DFT results

Q: What does DFT (r2SCAN) give for Mg₆Au₅ [Immm, No. 71]?
A: The CIELAB lightness is 92, the redness (a*) is -1, the b* value is 0.00 and the colour coordinate C* (CIELAB) is 1.

Task: estimate the DFT (r2SCAN) result for YZr₃ [Pmmn, No. 59].
Answer: CIELAB lightness 82, redness (a*) 1, b* value 0.00 and colour coordinate C* (CIELAB) 1